Calculated properties

Na4NiPdCr2F14 [C2/m, no. 12]; GGA-PBEsol; volume of the conventional unit cell 559.6 Å³; number of atoms in the cell 44
Cs5P5Se12 [P-4]; rVV10; volume of the conventional unit cell (Z = 2) 1463 Å³
Al2GaAs3 [I-4m2, no. 119]; PBE+D3(BJ); volume of the conventional unit cell (12 atoms) 275.2 Å³; volume per atom 22.94 Å³
GdIr [P6_3/mmc, no. 194]; HISS; volume of the conventional unit cell (Z = 2) 91.48 Å³; volume per atom 22.87 Å³
RbKMnAl4O9 [C2/m]; r2SCAN+U; volume of the conventional unit cell 755.2 Å³; number of formula units Z 4
La2NiGa [Amm2, no. 38]; r²SCAN; volume of the conventional unit cell 207.2 Å³; number of formula units Z 2
Mn3Ga [Pm-3n, no. 223]; PET-OMat-S (machine-learned potential); volume of the conventional unit cell 92.99 Å³; number of atoms in the cell 8
Rb2ZrF6 [P-3m1]; r²SCAN; volume of the conventional unit cell (9 atoms) 154.8 Å³
LaNbO4 [I41/a]; LDA; volume of the conventional unit cell 321.4 Å³; number of atoms in the cell 24
CsHg4Cl5 [Cm, no. 8]; r2SCAN+rVV10; volume of the conventional unit cell (Z = 2) 623.2 Å³; volume per atom 31.16 Å³
hcp Ag [P63/mmc]; rSCAN; volume of the conventional unit cell 34.49 Å³; number of atoms in the cell 2
Na3Ga5O9 [C2]; r²SCAN; volume of the conventional unit cell (Z = 2) 383.5 Å³
Sc2NbRu3 [Cmmm, no. 65]; r²SCAN; volume of the conventional unit cell 193.3 Å³; number of atoms in the cell 12
PtCu2Al [R-3m, no. 166]; PET-OMat-S (machine-learned potential); volume of the conventional unit cell (hexagonal axes, Z = 6) 319.2 Å³; volume per atom 13.30 Å³
BaCdAsF [P4/nmm, no. 129]; PET-MAD-S 1.6 (machine-learned potential); volume of the conventional unit cell (8 atoms) 187.6 Å³
La2Ag2Mn3O10 [I4/mmm, no. 139]; PBE+U; volume of the conventional unit cell 413.4 Å³; number of atoms in the cell 34; volume per atom 12.16 Å³
Li4AgCl5 [I4/mmm, no. 139]; PET-MAD-S 1.6 (machine-learned potential); volume of the conventional unit cell (20 atoms) 365.5 Å³; volume per atom 18.28 Å³
MgGe2O5 [Cmcm]; GGA-PBEsol; volume of the conventional unit cell (32 atoms) 342.6 Å³
CdSb4Te7 [P-3m1]; LDA; volume of the conventional unit cell (12 atoms) 366.2 Å³
MgCuIn [F-43m, no. 216]; r2SCAN+rVV10; volume of the conventional unit cell 236.6 Å³; number of atoms in the cell 12; volume per atom 19.72 Å³
InGaAs2 [P3m1]; WC; volume of the conventional unit cell 312.2 Å³; number of formula units Z 3
Mg2Cd4SSe5 [P3m1, no. 156]; PET-OMAD-S (machine-learned potential); volume of the conventional unit cell (12 atoms) 322.8 Å³
C8H18N2O4 [C2/m, no. 12]; r2SCAN+rVV10; volume of the conventional unit cell (Z = 2) 506.3 Å³; volume per atom 7.911 Å³
LiU2O6 [Pnn2]; r2SCAN+U; volume of the conventional unit cell (Z = 2) 257.2 Å³